compound, space group, case, theory, remark, result
monoclinic calcium scandium hafnium phosphide (Ca2ScHfP4), P2/m, -, r2SCAN, -, C46 22.3 GPa
tetragonal Tl2PBi, I-42d, -, LDA, doubtful: it includes the strain energy of another functional's geometry, formation energy from the elements 0.25 eV atom⁻¹
Ti4Al, C2/c, -, HISS, "doubtful: the average over energy may be far from the value at the Fermi level itself, and can even change the other way", density of states within about 0.4 eV of the Fermi energy 0.692 states/eV per atom
IrCo3Al4, P4/mmm, -, PET-OMat-S (machine-learned potential), -, formation energy from the elements -0.69 eV atom⁻¹
cubic radium platinum scandium oxide (Ra2PtScO6), Fm-3m, -, r2SCAN, -, absorptive part of the interband relative permittivity at 3 eV 0.86; absorptive part of the interband relative permittivity at 5 eV 5.9
full-Heusler Co2MnSi, -, "double counting: fixed, bands: r2scan, kelvin: 600, wavelength: 5000", "r2SCAN+DMFT at 600 K with a fixed double counting, paramagnetic, from the conductivity under 0.5 eV", -, DMFT plasma energy from the partial conductivity sum rule with a cutoff of 0.5 eV 3.29 eV
monoclinic Yb4YO(BO3)3, Cm, -, r2SCAN, -, electric field gradient Vzz at Y -8.48 ×10²¹ V/m²; ηQ(Y) 0.23
monoclinic HfO2, P21/c, Lu on Hf's site next to interstitial F, HSE06, Lu_Hf–F_i(+1) can rearrange into a lower defect; the host may rearrange around Lu_Hf–F_i(+1); a lower state of Lu_Hf–F_i(+1) may be missing; Lu_Hf–F_i can rearrange into a lower defect, defect magnetic moment μ in the q = +1 state 1 μ_B
monoclinic SrTiGeO5, P2_1/c, -, r2SCAN, -, E(VB) − E(VB−1) 0.00 eV
orthorhombic La-In-Sn compound La2In3Sn, Pmm2, -, r2SCAN, -, calculated band gap 0.00 eV
rhombohedral Mg-Ni-Sn compound Mg3Ni2Sn2, R-3m, -, r2SCAN, -, per-atom electron population of the occupied Ni(3d) states 9.0; occupied Ni 3d band center relative to the Fermi level -2.00 eV; per-atom electron population of the occupied Sn(5s) states 1.6; occupied Sn 5s band center relative to the Fermi level -8.13 eV; per-atom electron population of the occupied Sn(5p) states 3.7; occupied Sn 5p band center relative to the Fermi level -3.44 eV
orthorhombic niobium boride (Nb3B4), Immm, "B 1s core level, reference: ZrB2, in space group 191", r2SCAN, -, BE relative to EF 188.22 eV; core-level shift (CLS) 0.32 eV; core-level shift in the initial-state approximation 0.46 eV; relaxation contribution to the binding energy shift -0.14 eV
tetragonal silver beryllium tin sulfide (Ag2BeSnS4), I-4, antisite tin on the beryllium sublattice, HSE06, further charges may be stable, (2+/0) defect level above the top of the valence band 1.27 eV; (2+/0) defect level below the bottom of the conduction band 0.81 eV
WSi, P4/nmm, +1% uniaxial strain along [100], r2SCAN, -, mean atomic volume 14.0 Å³/atom
orthorhombic Zr-Mn-Ni compound ZrMnNi, Imma, -, r2SCAN with spin–orbit coupling, -, m_orb(Ni) for M ∥ b 0.033 μ_B
rhombohedral Eu2TeBr2, R-3m, -, r2SCAN+rVV10, -, electric field gradient Vzz at Eu 3.03 ×10²¹ V/m²; ηQ(Eu) 0.00; Eu quadrupolar coupling magnitude 66.2 MHz; highest Eu NQR frequency 19.9 MHz; electric field gradient Vzz at Te 0.94 ×10²¹ V/m²; ηQ(Te) 0.00